Calculated properties

Compound, Space group, Case, Theory, Cutoff frequency for 50% of the phonon heat transport [1/cm], Cutoff frequency for 90% of the phonon heat transport [1/cm]
LiLa2TaO6, P21/c, at 300 K, r²SCAN, 48, 239
Zn3P2S8, P-4n2, at 600 K, r²SCAN, 39, 69
Nb2O3, R-3, calculated at 300 K, r²SCAN, 62, 130
NbPt3, Pmmn, calculated at 300 K, r²SCAN, 63, 133
Ba2Cu2O5, Pna21, at 300 K, r²SCAN, 33, 108
O12SeY6, R-3, calculated at 600 K, r²SCAN, 72, 177
As4BeGe2Zn, I-42m, calculated at 600 K, r²SCAN, 53, 112
AcSI, R-3m, at 600 K, r2SCAN+rVV10, 36, 76